compound; symmetry; theory; result
Na2PS4Tl; I-42m, No. 121; PBEsol; "unit-cell volume 387.7 Å³; number of atoms in the cell 16; volume per atom 24.23 Å³"
NiTa5; C2/m, No. 12; r²SCAN; volume of the conventional unit cell (Z = 2) 202.9 Å³